DFT (r2SCAN) predicts that bixbyite Al2O3 (space group Ia-3) has an elastic constant (C11) of 447 GPa, an elastic constant (C12) of 129 GPa and an elastic constant (C44) of 131 GPa. r²SCAN+U gives AgNiCoF6 (silver nickel cobalt fluoride) (space group C2/c, monoclinic) a shear modulus of 17.3 GPa, a Young's modulus of 47.1 GPa, a Poisson ratio of 0.36, a density of 4.73 g/cm³, a hydrostatic bulk modulus of 46.8 GPa and a universal anisotropy index of 1.5. mBEEF predicts that CO2V6 (space group P-31m, trigonal) has a density of states within about 0.2 eV of the Fermi level of 0.778 states/eV per atom. DFT (r2SCAN) gives LaMgO6SrTa (space group Pc, monoclinic) (remark: signs depend on the cell's orientation) a piezoelectric strain coefficient (d31) of 0.7 pC/N, a piezoelectric strain coefficient (d32) of -0.5 pC/N, a piezoelectric strain coefficient (d33) of -0.9 pC/N and a piezoelectric strain coefficient (d35) of -0.5 pC/N. DFT (r2SCAN) predicts that GeO4Rh (space group I41md, tetragonal) has a sunlight absorbed by an opaque piece of 76 %, a daylight through a 10 nm film of 71 %, a width of hyperbolic range of 0.00 eV and a mean interband ε2 from 800 to 2500 nm of 8.3. r²SCAN+rVV10 with HSE06 band edges predicts that Au(111) on Y2SiO5(−111) (X2 oxyorthosilicate structure) has an electron barrier of 3.96 eV. r²SCAN with HSE06 band edges predicts that Bi on Hf's site in Bi6HfO8(PO4)2 (space group C2) has a transition level above valence band (-1/-3) of 4.01 eV and a transition level below conduction band (-1/-3) of 0.11 eV. DFT (r2SCAN) gives Pd2AgAl intermetallic (space group P4/mmm, tetragonal) a states at the Fermi level of 0.28 per eV per atom. hybrid DFT (HSE06) gives LaAgTiO4 (lanthanum silver titanium oxide) (space group P4/nmm, tetragonal) (P = 9 GPa) a theoretical smallest direct gap of 3.947 eV. hybrid DFT (HSE06) gives Ge in place of Ga at the interface of Pt(311) on GaN(10-10) (2.02×10¹⁴ per cm²) (remark: a lone dopant may differ; an idealized interface; the same calculation in r2SCAN failed its lab check on Si and Ge) an electron barrier of 1.54 eV and a hole barrier of 1.65 eV. DFT (r2SCAN) predicts that LaOSe (space group I41/acd) has a density of 6.16 g/cm³, an energy above competing phases of 29 meV/atom and a cohesive energy of 5.94 eV/atom. the study of doping limits (r²SCAN, against HSE06's band edges) gives LiCu3Zr2O6 (space group P63/mcm) a p-type doping limit above the valence-band top of 0.61 eV.